* PbNb₃ (Cmcm): PET-OMat-S (machine-learned potential) cell volume (16 atoms) 317.2 Å³
* TaBiPb₂O₆ (Amm2): MACE-MPA-0 (machine-learned potential) cell volume 351.4 Å³, number of formula units Z 2, volume per atom 17.57 Å³
* HgSeSO₇ (P2₁): HSE06+D3 cell volume (Z = 2) 307.0 Å³
* ErNaP₂S₆ (P3̄1c): r2SCAN+rVV10 cell volume 458.8 Å³, number of formula units Z 2
* Mo₅Ti₂ (I4/mmm): r2SCAN+SOC cell volume (14 atoms) 218.9 Å³
* Ag₂PtRh₂Pd (C2/m): r2SCAN+rVV10 cell volume 361.0 Å³, number of formula units Z 4, volume per atom 15.04 Å³
* Pb₈Se₅STe₂ (F222): PET-MAD-S 1.6 (machine-learned potential) cell volume 1962 Å³, number of formula units Z 4
* LaYLuF3Br6 (Cm): PET-MAD-S 1.6+D3(BJ) (machine-learned potential) cell volume 688.6 Å³, number of atoms in the cell 24
* GaInN₂ (P4̄m2): PET-MAD-S 1.6+D3(BJ) (machine-learned potential) cell volume 52.96 Å³, number of formula units Z 1
* VAg₂BeSe₄ (I4̄): r²SCAN cell volume (Z = 2) 364.6 Å³, volume per atom 22.79 Å³
* ZrHfGe₂O₈ (P2): PBEsol cell volume 146.6 Å³, number of atoms in the cell 12
* Zr₂₃S₃₂ (P1): r²SCAN cell volume (55 atoms) 1115 Å³, volume per atom 20.27 Å³
* Ga₈Rh₃Ho₃ (Immm): r²SCAN cell volume (Z = 2) 492.8 Å³, volume per atom 17.60 Å³
* AlInPt₂Sc (P4₂/mnm): r²SCAN cell volume 354.6 Å³, number of formula units Z 4
* Ga₂In₂As₃Sb (Cm): PBEsol cell volume (16 atoms) 431.8 Å³
* ZnLa₂BaTe₅ (I4/mcm): r2SCAN+rVV10 cell volume (Z = 4) 1184 Å³
* Al₂Be₃Si₆O₁₈ (P6/mcc): vdW-DF-cx cell volume 689.6 Å³, number of atoms in the cell 58, volume per atom 11.89 Å³
* TiMgO₃ (C2/m): PBEsol cell volume (Z = 4) 208.2 Å³, volume per atom 10.41 Å³
* AlGa₃P₂As₂ (Cm): GFN1-xTB (tight binding) cell volume (16 atoms) 362.9 Å³
* CdNa₂Ge₂S₆ (Cc): r2SCAN0 cell volume 1066 Å³, number of formula units Z 4
* Ti2Co (I4/mmm): PBEsol cell volume (6 atoms) 82.44 Å³
* AgMnSeF2 (P4/mmm): r²SCAN cell volume (Z = 1) 82.20 Å³
* Ca4As2S (I-42d): r2SCAN+rVV10 cell volume 677.6 Å³, number of formula units Z 4
* pyromorphite (Pb₅P₃O₁₂Cl): BLYP cell volume 696.8 Å³, number of atoms in the cell 42
* Ni₂FeCo (P4mm): PBE cell volume (4 atoms) 44.39 Å³
* Zr₂SrSnO₆ (Amm2): PBE cell volume 296.1 Å³, number of atoms in the cell 20
* ordered Sn₀.₅Si₀.₅Se₂ (C2): PBEsol cell volume 734.5 Å³, number of atoms in the cell 24
* ordered CdS₀.₂₅Se₀.₇₅ (Cm): RPBE cell volume (16 atoms) 472.6 Å³
* Sc3In2Al (P4/mmm): r2SCAN+SOC cell volume 127.6 Å³, number of formula units Z 1
* HgCu₂SiSeTe₃ (Cc): PET-MAD-S 1.6 (machine-learned potential) cell volume 863.9 Å³, number of atoms in the cell 32
* In3Te2S2 (P-1): PET-OMat-S (machine-learned potential) cell volume (Z = 1) 192.9 Å³
* BiAs₂P₇ (P2₁/c): HSE06 cell volume (Z = 4) 1161 Å³